DFT results

1. Sn<sub>2</sub>Ti<sub>6</sub>O (space group #225): r²SCAN+D3(BJ) unit cell volume 566.0 Å³, number of formula units Z 4
2. Pd<sub>2</sub>Pt<sub>2</sub>W (space group #12): EAM (force field) cell volume 155.5 Å³, number of formula units Z 2
3. Ag6N2O6SeS (space group R3): MACE-MPA-0 (machine-learned potential) conventional cell volume (hexagonal axes) 743.9 Å³, number of atoms in the cell 48
4. Pd<sub>2</sub>B (space group #58): r²SCAN-L volume of the unit cell (6 atoms) 77.64 Å³